Calculations on alpha-Sr2VO4 with r²SCAN (remark: other calculations of this phase find no net moment) yield a total magnetic moment per formula unit of 1.00 μB.

Calculations on monoclinic Na3Zn2RuO6 (C2/m, monoclinic) with r²SCAN yield a total magnetic moment per formula unit of 0.00 μB.

With r2SCAN+rVV10, we obtain for tetragonal CsTl2NbS4 (I-42m, tetragonal) a total magnetic moment per formula unit of 0.00 μB.

Calculations on rhombohedral VMnCo4Si2 (R-3m, rhombohedral) with r²SCAN yield a total magnetic moment per formula unit of 8.0 μB.

With r²SCAN, we obtain for Pb2HfO4 (P42/mbc) a total magnetic moment per formula unit of 0.00 μB.

Calculations on vanadium dioxide(B) with PBE yield a total magnetic moment per formula unit of 1.00 μB.

With r2SCAN+rVV10, we obtain for orthorhombic Cs2Sn2ICl5 (Amm2, orthorhombic) a total magnetic moment per formula unit of 0.00 μB.

Calculations on Sc5Co (C2/m) with r²SCAN yield a total magnetic moment per formula unit of 0.89 μB.

With r2SCAN+U, we obtain for trigonal LiAlVF6 (P-31c, trigonal) a total magnetic moment per formula unit of 0.00 μB.

With r²SCAN, we obtain for tetragonal VWFe (P4/nmm, tetragonal) a total magnetic moment per formula unit of 1.6 μB.

Calculations on orthorhombic VWN3 (Pmc21, orthorhombic) with r²SCAN yield a total magnetic moment per formula unit of 0.00 μB.

With r2SCAN+rVV10, we obtain for LaRhC2 (Amm2) a total magnetic moment per formula unit of 0.00 μB.

Calculations on Ni4Ag5Cu (P4/mmm) with r²SCAN (remark: another spin order may be lower) yield a total magnetic moment per formula unit of 1.59 μB.

With r2SCAN+rVV10, we obtain for rhombohedral Ca2ThBrF5 (R-3m, rhombohedral) a total magnetic moment per formula unit of 0.00 μB.

With r2SCAN+rVV10, we obtain for rhombohedral Ti15S28 (R32, rhombohedral) a total magnetic moment per formula unit of 0.10 μB.

With r2SCAN+rVV10, we obtain for hexagonal GST-147 (P-3m1, trigonal) a total magnetic moment per formula unit of 0.00 μB.

Calculations on monoclinic MgCrF5 (C2/c, monoclinic) with r2SCAN+U (remark: the magnetic order is undecided) yield a total magnetic moment per formula unit of 3.00 μB.

Calculations on tetragonal Zr2Fe2RhIrAl2 (P-4m2, tetragonal) with r²SCAN yield a total magnetic moment per formula unit of 0.00 μB.

Calculations on alpha-PdBi2 (C2/m) with PBE yield a total magnetic moment per formula unit of 0.00 μB.

With SCAN, we obtain for rhombohedral LiFe2AgO6 (R32, rhombohedral) (remark: another spin order may be lower) a total magnetic moment per formula unit of 6.00 μB.

With PBEsol, we obtain for tetragonal Ca2CoNi3P4 (P-4m2, tetragonal) (remark: another spin order may be lower) a total magnetic moment per formula unit of 1.18 μB.

With r²SCAN, we obtain for LiYbRhSb (F-43m) a total magnetic moment per formula unit of 0.46 μB.

Calculations on CrPt6Sn (P4/mmm) with r²SCAN yield a total magnetic moment per formula unit of 3.26 μB.

Calculations on Ti2NbSi6 (P6222) with r²SCAN yield a total magnetic moment per formula unit of 0.00 μB.

With r²SCAN, we obtain for hexagonal KHgP (P63/mmc, hexagonal) a total magnetic moment per formula unit of 0.00 μB.

Calculations on LiBaP (P63/mmc) with r2SCANh yield a total magnetic moment per formula unit of 0.00 μB.

Calculations on Zn2GeSiAs4 (I-4) with HSE06 yield a total magnetic moment per formula unit of 0.00 μB.

With r²SCAN, we obtain for monoclinic RbKBi2O6 (C2, monoclinic) a total magnetic moment per formula unit of 0.00 μB.

With r²SCAN, we obtain for orthorhombic YB3 (Pmc21, orthorhombic) a total magnetic moment per formula unit of 0.00 μB.

With r²SCAN, we obtain for orthorhombic MgMn5P3 (Cmcm, orthorhombic) a total magnetic moment per formula unit of 0.00 μB.

Calculations on tetragonal Li4SnSb3 (P4/mmm, tetragonal) with r2SCAN+rVV10 yield a total magnetic moment per formula unit of 0.00 μB.

With r²SCAN, we obtain for monoclinic Y6Ir2O (P21/c, monoclinic) (remark: the magnetic order is undecided) a total magnetic moment per formula unit of 0.32 μB.